| Formula | Space group | Theory | Remark | Result |
|---|---|---|---|---|
| monoclinic ordered Sr0.5Ca0.5Br2 | P2/m | r2SCAN+rVV10 | - | ΔE_hull 35 meV atom⁻¹; cohesion energy 4.01 eV atom⁻¹; crystallographic density D_x 3.62 g/cc |
| cubic strontium rhodium protactinium oxide (Sr2RhPaO6) | Fm-3m | DFT (r2SCAN) | - | ΔE_hull 37 meV atom⁻¹; cohesion energy 6.12 eV atom⁻¹; crystallographic density D_x 7.05 g/cc; DFT+SOC formation energy -2.887 eV atom⁻¹ |
| C12H44Cl2MnN8O10 | P-1 | r2SCAN+U+rVV10 | - | ΔE_hull 130 meV atom⁻¹; crystallographic density D_x 1.47 g/cc |
| rhombohedral Li3S3SeTa | R3m | r2SCAN+rVV10 | - | ΔE_hull 87 meV atom⁻¹; cohesion energy 4.39 eV atom⁻¹; crystallographic density D_x 2.84 g/cc; DFT+SOC formation energy -1.252 eV atom⁻¹ |
| C20H12F4N2 | P21/c | r2SCAN+rVV10 | - | ΔE_hull 339 meV atom⁻¹; cohesion energy 5.32 eV atom⁻¹; crystallographic density D_x 1.64 g/cc |
| monoclinic barium tantalum vanadium sulfide (Ba2TaVS6) | C2/m | DFT (r2SCAN) | - | ΔE_hull 25 meV atom⁻¹; cohesion energy 5.16 eV atom⁻¹; crystallographic density D_x 5.02 g/cc; DFT+SOC formation energy -1.717 eV atom⁻¹ |
| monoclinic ErK3O12S3 | Pc | DFT (r2SCAN) | 4f levels left out | ΔE_hull 0.0 meV atom⁻¹; crystallographic density D_x 3.37 g/cc |
| orthorhombic sodium silver bromide (Na2AgBr3) | Immm | r2SCAN+rVV10 | - | ΔE_hull 10 meV atom⁻¹; cohesion energy 2.98 eV atom⁻¹; crystallographic density D_x 4.38 g/cc |
| double perovskite La2NaO6Ru | - | DFT (r2SCAN) | - | ΔE_hull 0.0 meV atom⁻¹; cohesion energy 5.87 eV atom⁻¹; crystallographic density D_x 6.20 g/cc |
| rhombohedral intermetallic CaLa2Rh | R3m | DFT (r2SCAN) | - | ΔE_hull 32 meV atom⁻¹; cohesion energy 4.28 eV atom⁻¹; crystallographic density D_x 4.76 g/cc |
| rhombohedral ClGdH2 | R-3m | r2SCAN+rVV10 | - | ΔE_hull 0.0 meV atom⁻¹; cohesion energy 3.98 eV atom⁻¹; crystallographic density D_x 5.45 g/cc |
| monoclinic AtLaO2Sr | P2_1/m | r2SCAN+rVV10 | - | ΔE_hull 0.0 meV atom⁻¹; crystallographic density D_x 5.89 g/cc; DFT+SOC formation energy -2.969 eV atom⁻¹ |
| trigonal cesium cadmium tin chloride (Cs3Cd2SnCl9) | P-3m1 | r2SCAN+rVV10 | - | ΔE_hull 6 meV atom⁻¹; cohesion energy 3.16 eV atom⁻¹; crystallographic density D_x 3.91 g/cc; DFT+SOC formation energy -1.808 eV atom⁻¹ |
| monoclinic sodium manganese hafnium selenide (Na2MnHf2Se6) | C2/m | r2SCAN+rVV10 | - | ΔE_hull 7 meV atom⁻¹; cohesion energy 4.63 eV atom⁻¹; crystallographic density D_x 5.84 g/cc; DFT+SOC formation energy -1.416 eV atom⁻¹ |
| Ca3SiP4 | Pnma | DFT (r2SCAN) | - | ΔE_hull 99 meV atom⁻¹; cohesion energy 4.05 eV atom⁻¹; crystallographic density D_x 2.59 g/cc |
| monoclinic Ce2O11Te4 | C2/c | r2SCAN+U | - | ΔE_hull 0.0 meV atom⁻¹; crystallographic density D_x 5.98 g/cc |